Simulation summary

1. RuInO<sub>4</sub> in P2<sub>1</sub>/c, (001) in-plane biaxial strain of +1.5%: PET-OMat-S (machine-learned potential) total energy per atom referenced to zero strain 4.000 meV per atom, mean in-plane stress σ<sub>∥</sub> (positive = tensile) 3.463 GPa